Calculated properties

compound  space group  system  theory  remark  result
double perovskite La₂CoIrO₆  -  -  r2SCAN meta-GGA  -  E_form -2.41 eV atom⁻¹
monoclinic Au₃Sn₂Bi  P2₁/m  -  r2SCAN meta-GGA  -  width of the photon-energy range with hyperbolic dispersion 0.00 eV; ⟨ε2^inter⟩ (800–2500 nm) 69
TaNi₃–c-BN(110) interface  -  -  r2SCAN with HSE06 band edges  this method failed its lab check  n-type barrier height 3.08 eV; p-type barrier height 2.70 eV
trigonal LuInGa₂N₄  P3m1  -  PET-OMat-S (machine-learned potential)  -  elastic constant C44 41.45 GPa; ν_VRH 0.309; longitudinal sound speed in the polycrystalline material 5.389 km s⁻¹; polycrystalline transverse sound velocity 2.835 km s⁻¹; Debye temperature derived from elastic moduli 390.4 K
rhombohedral Ba₃Cr₂S₆  R-3c  calculated at 600 K  r2SCAN meta-GGA  -  third- to second-order force ratio F3/F2 in percent at classical thermal displacements 26; Γ_4ph as a percentage of Γ_total for heat-carrying phonons 9; percent of lattice heat conduction due to interband phonon tunneling 23
monoclinic MgZn₂(AsO₄)₂  P2₁/c  Al-on-Mg substitution, growth conditions giving the lowest defect formation energy  r2SCAN with HSE06 band edges  further charges may be stable  formation energy at the VBM for charge state +1 -2.25 eV; formation energy at the VBM for charge state -1 6.68 eV
orthorhombic W₃BC  Cmcm  -  r2SCAN meta-GGA  -  ⟨ε2^inter⟩ (800–2500 nm) 50
triclinic CsNiOs₂O₈  P-1  -  r2SCAN+U  -  D(EF) with spin-orbit interaction 0.48 per eV per atom
hexagonal Mg₃ZnAl₃Ge₂  P-62m  -  r2SCAN meta-GGA  -  mean atomic volume 17.9 Å³/atom
Ag2TiO3  C2/c  electrons  r2SCAN + spin-orbit coupling  -  maximum PF/τ at room temperature 6.7 ×10¹⁰ W/(m K² s); maximum PF/τ at 600 K 15 ×10¹⁰ W/(m K² s); maximum PF/τ at 900 K 21 ×10¹⁰ W/(m K² s)
film of Na₂S(110) (Fm-3m) on BAs(110) (F-43m)  -  -  r2SCAN+rVV10  -  separation work 0.787 J/m2; smallest cross-interface atomic separation 1.98 Å; dipole potential step across the interface -2.46 eV
rhombohedral RbLuSe₂  R-3m  -  r2SCAN+rVV10  -  energy above the convex hull 0.0 meV atom⁻¹; energy of cohesion 4.68 eV atom⁻¹; mass density 6.02 g/cm3
SrCN₂(01-12) (R-3m)/InGaN₂(100) (Pmc2₁) [wurtzite (11-20)] interface  -  -  r2SCAN+rVV10 with HSE06 band edges  -  valence band offset ΔEv (positive if lower in InGaN₂) -0.66 eV; conduction band offset ΔEc (positive if lower in InGaN₂) 2.15 eV
monoclinic Ga₂Te₂Se  Cc  -  r2SCAN+rVV10  without LO-TO splitting  highest Γ-point phonon frequency 248 cm-1
TiSb2  I4/mcm  -  PBEsol + spin-orbit coupling  -  free-carrier plasma frequency 1.6 eV; square root of the mean-square Fermi velocity 0.33 ×10⁶ m/s; total density of states at EF (spin up + spin down) 0.20 per eV per atom; electron-phonon coupling strength 0.10; electron–phonon transport coupling constant λtr 0.11; phonon energy ħω where cumulative λtr(ω) reaches λtr/2 15 meV
monoclinic ZrPN₃  C2/c  electron carriers  r2SCAN + spin-orbit coupling  -  absolute Seebeck coefficient S(T = 300 K) at doping level N = 1e+18 cm⁻³ -578 μV/K; absolute Seebeck coefficient S(T = 300 K) at doping level N = 1e+19 cm⁻³ -382 μV/K; absolute Seebeck coefficient S(T = 300 K) at doping level N = 1e+20 cm⁻³ -201 μV/K; absolute Seebeck coefficient S(T = 300 K) at doping level N = 1e+21 cm⁻³ -52 μV/K
monoclinic LaCuSnS₃  P2₁/m  biaxially strained by +1% in the (001) plane  DFT (PBEsol)  doubtful  first-shell Cu bond distance (max.) 2.467 Å
tetragonal Mg₄PdIn  I422  -  DFT (PBEsol)  -  minimum optical phonon frequency ω_min at the Γ point (imaginary modes negative) 90.63 cm-1
HgGa4P4Se  R3m  -  AMSET without the carriers' screening of phonons (r2SCAN's bands fitted to HSE06's, with spin-orbit coupling)  -  fraction of electron scattering due to polar phonons in the pure crystal at 600 K 93 %; AMSET n-type PF_best/PF_worst at 600 K and the optimal doping for the best axis 2.6; peak n-type thermoelectric power factor S²σ at 600 K along the most favorable axis, from AMSET 44.0 μW/(cm K²); n-type electrical conductivity from AMSET at a carrier density of 10¹⁹ cm⁻³ and T = 600 K 178 S/cm; electron drift mobility μ computed using AMSET at a carrier density of 10¹⁹ cm⁻³ and 600 K 111 cm²/Vs
orthorhombic MoPt₃Si₄  Pnma  (100)-oriented surface, outermost layer 2 Si, subsurface MoPt₃  r2SCAN meta-GGA  -  mean tensile surface stress (τ11 + τ22)/2 2.0 N/m
cubic CaF₂ (calcium fluoride)  Fm-3m  complex of a La-on-Ca substitution and a La-on-Ca substitution  r2SCAN meta-GGA  the host may rearrange around La_Ca–La_Ca(-1); the host may rearrange around La_Ca–La_Ca(-2)  charge-state transition level (-/2-) referenced to the VBM 8.28 eV
cubic Laves phase PuNi2  Fd-3m  -  r2SCAN meta-GGA  -  Vzz at the Ni nucleus -3.73 ×10²¹ V/m²; EFG asymmetry parameter η at the Ni site 0.05; magnitude of CQ(Ni) 14.6 MHz; highest-frequency Ni NQR line 7.31 MHz
hexagonal Mo₄Co₃  P6/mmm  -  r2SCAN meta-GGA  -  Curie–Weiss θ 971 K
CaF₂(111) (Fm-3m)/Ge(111) (Fd-3m) interface  -  -  r2SCAN+rVV10 with HSE06 band edges  -  valence band offset ΔEv (positive if lower in Ge) -4.77 eV; conduction band offset ΔEc (positive if lower in Ge) 4.05 eV